DFT results

With PET-OMat-S (machine-learned potential), we obtain for monoclinic Mg5S4Se (space group C2/m) a conventional cell volume of 368.9 Å³ and a number of formula units Z of 2.
With r2SCAN+rVV10, we obtain for monoclinic K2CuF4 (space group P21/c) a unit-cell volume (Z = 2) of 218.3 Å³ and a volume per atom of 15.59 Å³.
Calculations on hexagonal IrAg (space group P-6m2) with revPBE yield a unit cell volume (Z = 1) of 32.37 Å³ and a volume per atom of 16.19 Å³.
Calculations on monoclinic InGaB3P5 (space group Cm) with DFT (r2SCAN) yield a unit cell volume of 310.7 Å³ and a number of atoms in the cell of 20.
Calculations on NiO2 (space group P42/mnm) with DFT (LDA) yield a volume of the conventional unit cell of 51.00 Å³ and a number of formula units Z of 2.
With DFT (r2SCAN), we obtain for orthorhombic LuAc2SbO7 (space group Imma) a unit cell volume of 669.2 Å³, a number of formula units Z of 4 and a volume per atom of 15.21 Å³.
With DFT-PBE, we obtain for cubic K3SbS4 (space group I-43m) a unit cell volume (Z = 2) of 486.2 Å³.
Calculations on cubic SrMnO3 (space group Pm-3m) with DFT-PBEsol yield a volume of the conventional unit cell (5 atoms) of 53.73 Å³.